| Formula | Symmetry | Theory | Result |
|---|---|---|---|
| TaZn3 | Pm-3m | r2SCAN+rVV10 | unit-cell volume 58.32 Å³; number of formula units Z 1 |
| Sn₄C₃Ge | R3m, No. 160 | rev-vdW-DF2 | unit-cell volume (hexagonal axes) 456.3 Å³; number of formula units Z 3 |
| K₂LiBi | Cmcm, No. 63 | optB86b-vdW | unit-cell volume 584.0 Å³; number of formula units Z 4 |
| Hf3Sn2S3Se7 | P3m1 | r2SCAN+rVV10 | unit-cell volume (15 atoms) 372.8 Å³; volume per atom 24.85 Å³ |
| HfPbO₄ | Cmmm, No. 65 | PET-OMat-S (machine-learned potential) | unit-cell volume 164.4 Å³; number of atoms in the cell 12; volume per atom 13.70 Å³ |
| TiAl₇ | P2/m, No. 10 | LDA | unit-cell volume 126.0 Å³; number of formula units Z 1 |
| Ba₂Cu₂AsSbF₂ | P4mm, No. 99 | r2SCAN | unit-cell volume 173.4 Å³; number of atoms in the cell 8 |
| HgZn₄Se₂Te₃ | R3m, No. 160 | HISS | unit-cell volume (hexagonal axes) 819.6 Å³; number of formula units Z 3 |
| RuSiS4 | Cmmm | PBE | unit-cell volume 211.8 Å³; number of atoms in the cell 12 |
| LaLiOS | P4/nmm, No. 129 | PET-MAD-S 1.6 (machine-learned potential) | unit-cell volume 141.2 Å³; number of formula units Z 2 |
| Sn₃CSi₂ | Imm2, No. 44 | optB88-vdW | unit-cell volume 291.6 Å³; number of atoms in the cell 12; volume per atom 24.30 Å³ |
| Ge₂SiO₆ | Ibam, No. 72 | r2SCAN+rVV10 | unit-cell volume 523.8 Å³; number of atoms in the cell 36 |
| ZnCdTe₂ | P4̄m2, No. 115 | r2SCAN | unit-cell volume 127.1 Å³; number of atoms in the cell 4 |
| MnV₂Te₃ | P6₃/mcm, No. 193 | r2SCAN | unit-cell volume (Z = 2) 283.3 Å³; volume per atom 23.61 Å³ |
| Co₄O₅ | P1̄, No. 2 | r2SCAN+U+rVV10 | unit-cell volume (Z = 1) 97.47 Å³ |
| Sn₂PbC | I4̄2d, No. 122 | SG4 | unit-cell volume (16 atoms) 389.2 Å³ |
| BaAlSiH | P3m1, No. 156 | r2SCAN+rVV10 | unit-cell volume 83.88 Å³; number of atoms in the cell 4; volume per atom 20.97 Å³ |
| AuSbS2 | P-1 | PBEsol | unit-cell volume (8 atoms) 202.0 Å³; volume per atom 25.25 Å³ |
| SrS₃ | P4̄2₁m, No. 113 | BEEF-vdW | unit-cell volume 187.4 Å³; number of atoms in the cell 8; volume per atom 23.42 Å³ |
| La8RuRhPt2 | P2/m | r2SCAN | unit-cell volume 394.0 Å³; number of formula units Z 1 |
| Hf₂Au | I4/mmm, No. 139 | PBEsol | unit-cell volume (6 atoms) 118.4 Å³ |
| AlIn₂GaP₄ | P4̄2m, No. 111 | PBEsol | unit-cell volume 181.5 Å³; number of formula units Z 1 |
| TiVS₂ | Pmc2₁, No. 26 | PET-MAD-S 1.6 (machine-learned potential) | unit-cell volume 115.9 Å³; number of formula units Z 2 |
| ScRu₃C | Pm3̄m, No. 221 | SevenNet-0 (machine-learned potential) | unit-cell volume (Z = 1) 68.23 Å³; volume per atom 13.65 Å³ |
| La2MgTe4 | I-42d | r2SCAN+rVV10 | unit-cell volume 879.2 Å³; number of formula units Z 4 |
| TlGeCl3 | P212121 | r2SCAN+rVV10 | unit-cell volume 565.8 Å³; number of formula units Z 4 |
| KScSe₂ | R3̄m, No. 166 | r2SCAN+rVV10 | unit-cell volume (hexagonal axes, 12 atoms) 308.2 Å³ |
| V₄Pt | R3̄m, No. 166 | MEAM (force field) | unit-cell volume (hexagonal axes) 211.6 Å³; number of formula units Z 3 |
| PaRuSbAs | P4/nmm, No. 129 | r2SCAN | unit-cell volume 165.5 Å³; number of formula units Z 2 |
| Al4InN5 | Immm | PET-OMat-S (machine-learned potential) | unit-cell volume 188.0 Å³; number of formula units Z 2 |
| LaCd₃Al₂ | P6/mmm, No. 191 | r2SCAN | unit-cell volume (6 atoms) 135.9 Å³; volume per atom 22.65 Å³ |
| Hg₄PoTe₃ | P3₁21, No. 152 | r2SCAN+rVV10 | unit-cell volume 753.8 Å³; number of atoms in the cell 24 |